crystal, symmetry, system, lab value, functional, E_form [eV/atom]
orthorhombic Cu2MgPt3, "Cmmm, no. 65", -, -, r2SCAN meta-GGA, -0.4
monoclinic FMgNSe2Y2, "P2_1/m, no. 11", -, -, r²SCAN+rVV10, -2.4
tetragonal Ag3Zr2, "I4/mmm, no. 139", -, -, DFT (PBEsol), -0.1
tetragonal CaKSb, "P4/nmm, no. 129", -, -, r²SCAN+rVV10, -1.0
orthorhombic AgNa2O2, "Immm, no. 71", -, -, r2SCAN meta-GGA, -1.0
SrIrAs, P63/mmc, -, -, GAM, -0.3
gamma-CuI, F-43m, -, "formation enthalpy -67.8 kJ/mol, or -0.351 eV/atom (marshite, 298 K)", r²SCANh, -0.3
monoclinic K2Cu(C2O4)2·4H2O, "P2_1/c, no. 14", -, -, r²SCAN+rVV10, -1.3
orthorhombic Ir3MgRu2, "Pmn2_1, no. 31", -, -, r2SCAN meta-GGA, -0.2
Mg2La2Sb2O, I4/mmm, -, -, r2SCAN meta-GGA, -1.5
monoclinic Sn2TaTe8Zr, "P2/m, no. 10", -, -, rev-vdW-DF2, -0.3
tetragonal ErMo(CN)8·4H2O, "P4/nmm, no. 129", -, -, r²SCAN+rVV10, -0.4
jamesonite FePb4S14Sb6, -, -, -, r²SCANh, -0.5
La3IrS2, Immm, -, -, r²SCAN+rVV10, -1.9
Mg4SSe2Te, Pmm2, -, -, DFT (PBEsol), -1.1
monoclinic Mg2Nb2O7, "C2/m, no. 12", -, -, HSE06 hybrid DFT, -2.8
Rb2Y2SnO6, C2/m, -, -, r2SCAN meta-GGA, -2.7
triclinic Cu2O5Ru, "P1, no. 1", -, -, r2SCAN meta-GGA, -0.8
MoP4, C2/c, -, -, HSE06 hybrid DFT, -0.4
triclinic AsN3O2Si4, "P1, no. 1", ordered P1 structure with 42% unlike-atom pairs, -, MACE-MPA-0 (machine-learned potential), -1.3
Sc3TiN4, Cmmm, -, -, r2SCAN meta-GGA, -2.1
orthorhombic CrO5P, "Pnma, no. 62", -, -, r²SCAN+U+rVV10, -2.1
orthorhombic BIrPd, "Fdd2, no. 43", -, -, r2SCAN meta-GGA, -0.3
tetragonal diplatinum silicide (Pt2Si), "I4/mmm, no. 139", -, "formation enthalpy -213.4 kJ/mol, or -0.73719 eV/atom", MS2, -0.6